Crystal	Space group	Method	Result
NaFePO4	Pna21	HSE06, on the structure from r2SCAN+U	electronic part of the relative permittivity (ε<sub>el</sub>) 2.42
CuMg<sub>9</sub>O<sub>10</sub>	C2/m, No. 12	HSE	electronic part of the relative permittivity (ε<sub>el</sub>) 3.19; refractive index n 1.78; birefringence 0.029; R (below E<sub>g</sub>) 0.079; electronic contribution to the polarizability 18.7 Å³ per formula unit
HgBeSe<sub>2</sub>	I-42d, No. 122	r²SCAN	electronic part of the relative permittivity (ε<sub>el</sub>) 7.88; ε<sub>0</sub> − ε<sub>∞</sub> 7.59; refractive index n 2.81; birefringence 0.174; R (below E<sub>g</sub>) 0.225; electronic contribution to the polarizability 14.9 Å³ per formula unit
Ba<sub>6</sub>Y<sub>2</sub>W<sub>3</sub>O<sub>18</sub>	R-3m, No. 166	r²SCAN	electronic part of the relative permittivity (ε<sub>el</sub>) 4.35; ε<sub>0</sub> − ε<sub>∞</sub> 27.4; refractive index n 2.08; birefringence 0.050; R (below E<sub>g</sub>) 0.124; electronic contribution to the polarizability 54.2 Å³ per formula unit